At the GGA-PBEsol level, Be5Ti [P6/mmm] shows a lowest q = 0 optical phonon frequency ν_opt (minus sign if imaginary) of 286.1 cm^-1, a coefficient of linear expansion at 300 K averaged over the three principal axes of 9.219 ppm/°C, a linear thermal expansivity normal to the c-axis at 300 K of 8.888 ppm/°C, a linear thermal expansivity along c at 300 K of 9.881 ppm/°C, an average Grüneisen parameter at 300 K of 1.215 and a C_P(T = 300 K) of 100.02 J/(mol K). According to r2SCAN+rVV10, harmonic, at constant volume, Sb2Se2S [R-3m] (element: Sb) has an isochoric heat capacity at 298 K from r2SCAN harmonic lattice dynamics of 121.0 J/(mol K). According to r2SCAN, quasi-harmonic to first order, at constant pressure, with the electrons' part, if any, Ruddlesden-Popper strontium orthotitanate (Sr2TiO4) [I4/mmm] has a heat capacity at constant pressure at 300 K (r2SCAN) of 146.3 J/(mol K). As measured, Sr2TiO4 (I4/mmm) has a heat capacity of 144 J/(mol K) (298 K). According to r²SCAN, IrFeY2Si2 [P-4m2] has a formation energy relative to the convex hull of 76 meV/atom, an E_coh of 5.69 eV per atom, a DOS(E_F) of 0.43 per eV per atom, an unenhanced Sommerfeld coefficient γ of 6.12 mJ/(mol K²), a crystallographic density D_x of 7.26 g/cc and a ΔH_f (incl. SOC) of -0.792 eV per atom. According to PBEsol+DMFT, Al2Ni3PdHf2 [P3m1] (uniaxial [11-20] strain of -1%) has an electronic specific heat coefficient of 13.384 mJ/(mol K²). At the r²SCAN level, Cd4MgO5 [I4/m] shows a C_V at 50 K of 47 J/(mol K), a C_V at 100 K of 112 J/(mol K), a C_V at 200 K of 187 J/(mol K), a C_V at 298 K of 216 J/(mol K), a C_V at 600 K of 240 J/(mol K) and a C_V at 1000 K of 246 J/(mol K). At the r²SCAN level, VNi2S4 [Imma] shows a formation energy relative to the convex hull of 19 meV/atom, an E_coh of 4.42 eV per atom, a DOS(E_F) of 0.30 per eV per atom, an unenhanced Sommerfeld coefficient γ of 5.04 mJ/(mol K²) and a crystallographic density D_x of 4.41 g/cc. At the r²SCAN level, PdZn (Pd → Fe substitution at 4 of 10 Pd sites) (remark: it fails the test of stability) shows a relative volume of formation of -3.02 %, an enthalpy of formation from the elements of -0.294 eV/atom and an energy with respect to the most stable combination of other phases of 0.069 eV/atom.